Cl6CrCs2Na (Fm-3m) by HSE06 (remark: the magnetic order is undecided) -> magnetization M 0.00 μB/atom
Ce2Cs3Te6Tl (C2/m) by r2SCAN+rVV10 shifted to the HSE06 gap -> computed absorption onset relative to the band gap 0.15 eV, E_onset (direct absorption, α = 10/μm) 1.53 eV, direct absorption coefficient at 589 nm 20 per μm, ideal PCE at 0.5 μm absorber thickness (direct transitions only) 26.2 %
MgBi2 (Cmcm) by r2SCAN+rVV10 -> Drude plasma frequency 5.97 eV, root-mean-square Fermi velocity 10.1 ×10⁵ m/s, ρλ 14.6 ×10⁻¹⁶ Ω m², minimum plasma frequency 3.82 eV, maximum plasma frequency 7.15 eV, ρλ product along the best axis 10.6 ×10⁻¹⁶ Ω m²
amorphous AlLaO3/GaAs (100) interface by r2SCAN with dielectric-dependent hybrid r2SCAN band edges (remark: a learned potential made the glass; this method failed its lab check) -> ΔE_v (hole barrier) 2.78 eV, IPE barrier Φ_e 3.48 eV
FeSn2Y (P-1) by r2SCAN -> Y-4d N(E_F) per eV per Y atom 0.26, Fe-3d N(E_F) per eV per Fe atom 0.45, Sn-5s N(E_F) per eV per Sn atom 0.016, Sn-5p N(E_F) per eV per Sn atom 0.14
MgRu (P63/mmc) by r2SCAN -> volume 17.2 Å³ per atom
Ba3CaSr2Te6 (C2/m) by r2SCAN+rVV10 -> bulk modulus K 35 GPa
MoSiZr (Pnma) by r2SCAN -> magnetization M 0.00 μB/atom
IrSSn(010) slab (P21/c), outermost layer Sn, subsurface S, from the bulk band edges by r2SCAN -> surface ionization potential 4.90 eV
In3Zr deposited on amorphous SiO2 by r2SCAN with HSE06 band edges (remark: a learned potential made the glass; doubtful) -> barrier height Φ_Bp 5.115 eV
Rb2LiPO4 (Cmc21) by r2SCAN -> avg. Bader vol. (Rb) 24.9 Å³, avg. Bader vol. (Li) 2.9 Å³, avg. Bader vol. (P) 2.9 Å³, avg. Bader vol. (O) 17.3 Å³
MgNiMn3O8 (R-3m), at 300 K by r2SCAN+U -> κ_lat (a axis) 23 W/mK, κ_ph ∥ b 23 W/mK, κ_lat (c axis) 10 W/mK